Simulation summary

When Mn2HF3 [P42/m, no. 84] is calculated with r²SCAN, the unit-cell volume is 289.9 Å³ and the number of atoms in the cell is 24. When Pd3B [C2/m, no. 12] is calculated with r²SCAN, the unit-cell volume is 213.0 Å³, the number of formula units Z is 4 and the volume per atom is 13.31 Å³. We ran HSE on AuBiOS [Cmme] and found that its unit-cell volume (Z = 4) is 293.7 Å³. We ran r2SCAN+rVV10 on BaCu2Sb4 [Fddd, no. 70] and found that its unit-cell volume (Z = 8) is 1596 Å³. When GaAl5N5P [P3m1] is calculated with GGA-PBE, the unit-cell volume (Z = 1) is 145.9 Å³. When SrIrSb [P213, no. 198] is calculated with r²SCAN, the unit-cell volume is 329.2 Å³ and the number of formula units Z is 4. We ran PBE+U on Eu2Ge5N8 [Pmn21, no. 31] and found that its unit-cell volume is 430.5 Å³, its number of atoms in the cell is 30 and its volume per atom is 14.35 Å³. When Sb2CrO2Se3 [I4/mmm, no. 139] is calculated with GGA-PBEsol, the unit-cell volume (16 atoms) is 279.8 Å³ and the volume per atom is 17.49 Å³. We ran r2SCANh on corundum-type Mg4Ta2O9 and found that its unit-cell volume is 320.7 Å³ and its number of atoms in the cell is 30. When La2Y [R-3m, no. 166] is calculated with r²SCAN, the unit-cell volume (hexagonal axes, 9 atoms) is 329.8 Å³. We ran r²SCAN on CdO [P42/mmc, no. 131] and found that its unit-cell volume (4 atoms) is 63.86 Å³. When Co3O2F4 [C2/m, no. 12] is calculated with r²SCAN, the unit-cell volume is 190.1 Å³ and the number of formula units Z is 2. When PbAu2ZnGa [P3m1] is calculated with PET-MAD-S 1.6 (machine-learned potential) (remark: doubtful: it relaxed to a cell whose proportions differ from the given one's by over 8%), the unit-cell volume (5 atoms) is 109.6 Å³. We ran GGA-PBEsol on NiPtCuAl [F-43m, no. 216] and found that its unit-cell volume (Z = 4) is 203.3 Å³. We ran GGA-PBEsol on Au2Cd3 [R-3m] and found that its unit-cell volume (hexagonal axes) is 280.5 Å³, its number of formula units Z is 3 and its volume per atom is 18.70 Å³. When BeZnSeTe [Ima2, no. 46] is calculated with PET-OMAD-S (machine-learned potential), the unit-cell volume (Z = 8) is 710.6 Å³. We ran r²SCAN on Zr3CoZn2 [P4/mmm, no. 123] (remark: not the ground state; doubtful) and found that its unit-cell volume (6 atoms) is 104.8 Å³. When Al3GaO6 [Cm, no. 8] is calculated with GGA-PBE, the unit-cell volume is 200.5 Å³ and the number of formula units Z is 2. We ran mBEEF on paraelectric LiNbO3 [R-3c, no. 167] and found that its unit-cell volume (hexagonal axes) is 314.4 Å³ and its number of formula units Z is 6. We ran PET-OMat-S (machine-learned potential) on Pt2Al3 [P-3m1, no. 164] and found that its unit-cell volume (Z = 1) is 81.41 Å³. When ordered W0.5Mo0.5O3 [Pmm2, no. 25] is calculated with PET-MAD-S 1.6 (machine-learned potential), the unit-cell volume is 112.6 Å³ and the number of atoms in the cell is 8. We ran GGA-PBEsol on Mg3Pb2HgS6 [P3m1, no. 156] and found that its unit-cell volume is 318.1 Å³ and its number of formula units Z is 1. When TiAsTe [Immm, no. 71] is calculated with r2SCAN+D4, the unit-cell volume (Z = 4) is 240.6 Å³. When Ag2Nb4O11 [Cc] is calculated with r²SCAN, the unit-cell volume (68 atoms) is 833.0 Å³. We ran HSE on Al4N2PAs [Pmm2, no. 25] and found that its unit-cell volume is 121.3 Å³ and its number of formula units Z is 1. We ran r²SCAN on SrLuMgZr2N5 [R3m, no. 160] and found that its unit-cell volume (hexagonal axes, Z = 3) is 392.4 Å³. When MgPb4Te2S2Se [C2/m, no. 12] is calculated with LC-ωPBE+SOC, the unit-cell volume (20 atoms) is 566.0 Å³. When VO2 [Fm-3m, no. 225] is calculated with GGA-PBE, the unit-cell volume is 108.1 Å³ and the number of atoms in the cell is 12. When ZrPo2Te3 [Cmcm, no. 63] is calculated with r2SCAN+D4, the unit-cell volume (Z = 4) is 868.6 Å³ and the volume per atom is 36.19 Å³. When Tl2YScTe4 [R-3m] is calculated with r2SCAN+rVV10, the unit-cell volume (hexagonal axes) is 782.4 Å³ and the number of atoms in the cell is 24. We ran r²SCAN on ordered Cd0.5Zn0.5GeO3 [Pbca, no. 61] and found that its unit-cell volume (80 atoms) is 970.4 Å³. When SrCrO4 [I41/amd, no. 141] is calculated with r²SCAN, the unit-cell volume is 370.3 Å³ and the number of atoms in the cell is 24.